DFT results

r2SCAN predicts that Th2BC (space group Cmcm) has a shear modulus of 51 GPa and a modulus of elasticity of 131 GPa.
r2SCAN gives Au₂Ba₅Sb (space group I4/mcm, no. 140) a shear modulus of 8.9 GPa, a modulus of elasticity of 23.9 GPa, a Poisson's ratio ν of 0.34, a density of 6.43 g/cm^3, an inverse volume compressibility of 24.4 GPa and an elastic anisotropy index Aᵁ of 0.11.
r2SCAN predicts that Y2RhIrGa (space group Imm2) has a shear modulus of 38.7 GPa, a modulus of elasticity of 105 GPa, a Poisson's ratio ν of 0.36, a density of 9.00 g/cm^3, an inverse volume compressibility of 121 GPa and an elastic anisotropy index Aᵁ of 1.4.
r2SCAN+rVV10 predicts that RhSiSr₂ (space group R3m, no. 160) has a shear modulus of 9.2 GPa, a modulus of elasticity of 25.3 GPa, a Poisson's ratio ν of 0.37, a density of 4.08 g/cm^3, an inverse volume compressibility of 30.5 GPa and an elastic anisotropy index Aᵁ of 4.2.